First-principles data

Experimentally, TlI (Cmcm) has a heat capacity of 52.51 J/(mol K) (298 K). We ran a learned potential, harmonic, at constant volume, without any electrons' part, on a structure that the potential relaxed and DFT didn't on rocksalt thallium(I) iodide (TlI) and found that its harmonic heat capacity at 298 K by a learned potential is 49.6 J/(mol K).

When HfNi$_4$As$_4$ (No. 141) is calculated with PET-OMat, harmonic, at constant volume, on a structure that the potential relaxed and DFT didn't, the harmonic heat capacity at 298 K by a learned potential is 211.5 J/(mol K).